First-principles data

IrPS (P2_13), for T = 300 K by DFT-r2SCAN -> median free path (heat carriers) 270 nm, median speed (heat carriers) 3.4 km/s, median lifetime (heat carriers) 69 ps
ordered TaW0.5Mo1.5N2 (P4mm) by DFT-r2SCAN -> formation energy -0.67 eV per atom
TaVMn2 intermetallic (Pmma) by DFT-r2SCAN -> resistivity times mean free path along worst axis 17.9 ×10⁻¹⁶ Ω m², spin polarisation of current -11 %
V(110) deposited on MgTiO3(10−14) by r2SCAN+rVV10 with HSE06 band edges -> electron barrier 0.878 eV